NbWTiC3 [Amm2] by HSE06 => cell volume (Z = 2) 129.5 Å³, volume per atom 10.79 Å³
SRO (SrRuO3) [I4/mcm] by MACE-MPA-0 (machine-learned potential) => unit cell volume 251.0 Å³, number of formula units Z 4
HfNi2As2 [I4/mmm] by r²SCAN => cell volume 147.9 Å³, number of formula units Z 2
Sc2AlSn2 [Immm] by r²SCAN => volume of the conventional unit cell (Z = 2) 225.4 Å³
ErInO3 [P6_3cm] by r²SCAN+rVV10 => cell volume 407.1 Å³, number of formula units Z 6
IrO3F [P-1] by r²SCAN+rVV10 => unit cell volume 260.4 Å³, number of formula units Z 4
BaCr2O4 [P21/m] by r²SCAN+U => unit cell volume (Z = 2) 188.9 Å³
lithium metaplumbate (Li2PbO3) [C2/c] by MACE-MPA-0 (machine-learned potential) => unit cell volume (24 atoms) 270.7 Å³, volume per atom 11.28 Å³
ScNiGe [I4/mmm] by PBE => volume of the conventional unit cell 237.2 Å³, number of atoms in the cell 12
magnesium zirconate (MgZrO3) [Cm] by CHGNet 0.3.0 (machine-learned potential) => unit cell volume (30 atoms) 376.5 Å³
IrPd [P4/mmm] by PET-OMat-S (machine-learned potential) => conventional cell volume 29.55 Å³, number of formula units Z 1
Sc2PSe [P4/mmm] by PBEsol => unit cell volume (Z = 1) 75.12 Å³, volume per atom 18.78 Å³
Be2Si2As3P [Pm] by PBEsol => unit-cell volume 145.7 Å³, number of formula units Z 1
Sc2PtGa [Fm-3m] by LDA => unit cell volume 276.1 Å³, number of atoms in the cell 16
Hf2Ti3N5 [R-3m] by PBE => cell volume (hexagonal axes) 313.9 Å³, number of formula units Z 3
Ta5GeSi2 [I4/mcm] by r²SCAN => unit cell volume 512.0 Å³, number of formula units Z 4
Sc4AlN4 [I4/mmm] by PBEsol => unit cell volume 210.4 Å³, number of atoms in the cell 18
Ti3Ir2Ga3 [P-62m] by HSEsol => volume of the conventional unit cell 122.4 Å³, number of formula units Z 1, volume per atom 15.29 Å³
Pd3PtGe2Sn2 [Pm] by PBEsol => unit cell volume (Z = 1) 139.8 Å³
AuIn [P6_3/mmc] by PBEsol => unit cell volume 87.52 Å³, number of atoms in the cell 4, volume per atom 21.88 Å³
trigonal tellurium [P3_121] by r²SCAN+D3(BJ) => unit cell volume 101.4 Å³, number of atoms in the cell 3
lead telluride (PbTe) [Cmcm] by r²SCAN => conventional cell volume (8 atoms) 281.7 Å³
Na3V3O8 [P-3m1] by r²SCAN => unit cell volume 175.0 Å³, number of atoms in the cell 14
Mn4Co3Fe [P4/mmm] by PBEsol => unit cell volume 87.77 Å³, number of atoms in the cell 8
C14H14ClNO6 [P-1] by r²SCAN+rVV10 => unit cell volume 664.6 Å³, number of atoms in the cell 72, volume per atom 9.230 Å³
ordered CsO3I0.5Br0.5 [Cm] by MACE-MPA-0 (machine-learned potential) => unit cell volume 451.5 Å³, number of atoms in the cell 20
Ga4Se3S [P3m1] by CHGNet 0.3.0+D3(BJ) (machine-learned potential) => volume of the unit cell 368.1 Å³, number of formula units Z 2, volume per atom 23.00 Å³
KTi5As6 [R-3m] by r²SCAN => unit cell volume (hexagonal axes) 700.2 Å³, number of atoms in the cell 36, volume per atom 19.45 Å³
NiSe4S2Br2 [P-1] by r²SCAN+rVV10 => unit-cell volume (Z = 1) 224.0 Å³
YGaN2 [P-4m2] by r²SCAN => volume of the unit cell (4 atoms) 58.60 Å³
LaOs2B2 [Fddd] by r²SCAN+rVV10 => unit cell volume 610.6 Å³, number of atoms in the cell 40, volume per atom 15.27 Å³
ideal β-cristobalite GeO2 [Fd-3m] by WC => unit cell volume 516.2 Å³, number of atoms in the cell 24, volume per atom 21.51 Å³